First-principles data

Within r2SCAN shifted to the HSE06 gap, Rb$_{2}$Rh(CO$_{3}$)$_{2}$ [C2/m] is found to have a long-wavelength refractive index of 1.70, a high-frequency dielectric constant of 2.89, an index of refraction n for 589 nm light of 1.75, a static electronic birefringence of 0.229, a refractive-index anisotropy at 589 nm of 0.310 and a lowest photon energy with direct absorption coefficient α$_{dir}$ ≥ 1 μm⁻¹ of 2.51 eV.